First-principles data

Q: What does DFT-r2SCAN give for monoclinic Ac2ScInO6 [P2_1/c]?
A: The n(Ac 6d) per atom summed over filled states is 1.1, the Ac 6d-band center vs. VBM (occupied states) is -2.18 eV, the n(Ac 5f) per atom summed over filled states is 0.4, the Ac 5f-band center vs. VBM (occupied states) is -1.76 eV, the n(O 2p) per atom summed over filled states is 4.9 and the O 2p-band center vs. VBM (occupied states) is -1.62 eV.